Computed values

| formula | symmetry | method | result |
|---|---|---|---|
| triclinic vanadyl phosphate | No. 2 | r2SCAN+rVV10 | unit cell volume 157.4 Å³; number of atoms in the cell 14 |
| tetragonal Zr$_3$TiO$_8$ | No. 139 | MACE-MPA-0 (machine-learned potential) | unit cell volume 263.0 Å³; number of formula units Z 2; volume per atom 10.96 Å³ |
| CsEuMgSe3 | Cmcm | r2SCAN+rVV10 | unit cell volume (Z = 4) 773.3 Å³ |
| monoclinic HfTiNaTe$_4$ | No. 8 | DFT-PBEsol | unit cell volume 415.7 Å³; number of atoms in the cell 14; volume per atom 29.69 Å³ |
| Ga2Te3 | Cc | vdW-DF-cx | unit cell volume 638.3 Å³; number of atoms in the cell 20 |
| hexagonal Mo$_3$Ta$_2$C$_2$N$_3$ | No. 187 | MACE-MPA-0 (machine-learned potential) | unit cell volume (10 atoms) 105.5 Å³ |
| Sr3Cu2Sc2O5S2 | I4/mmm | RPBE | unit cell volume 454.2 Å³; number of formula units Z 2; volume per atom 16.22 Å³ |
| tetragonal AlCu$_3$Ru | No. 107 | SevenNet-l3i5 (machine-learned potential) | unit cell volume 129.4 Å³; number of atoms in the cell 10 |
| TlYTe4 | P4/nbm | DFT (r2SCAN) | unit cell volume (Z = 2) 406.1 Å³ |
| brown phase BaNd2CuO5 | - | PBE0 | unit cell volume 262.1 Å³; number of formula units Z 2 |
| In4PSb3 | P-4m2 | DFT-PBEsol | unit cell volume (8 atoms) 257.6 Å³; volume per atom 32.20 Å³ |
| rhombohedral Mo$_6$CaS$_8$ | No. 148 | DFT (r2SCAN) | unit cell volume (hexagonal axes) 841.1 Å³; number of atoms in the cell 45 |
| cubic FeNbAs | No. 216 | DFT-PBEsol | unit cell volume 178.8 Å³; number of atoms in the cell 12; volume per atom 14.90 Å³ |
| hexagonal Cu$_2$SbTe | No. 187 | mBEEF | unit cell volume (Z = 1) 77.01 Å³ |
| triclinic SbI$_3$Br$_2$Cl$_6$ | No. 2 | rev-vdW-DF2 | unit cell volume 394.8 Å³; number of atoms in the cell 12 |
| CaYMgIn | F-43m | DFT (r2SCAN) | unit cell volume (16 atoms) 441.6 Å³; volume per atom 27.60 Å³ |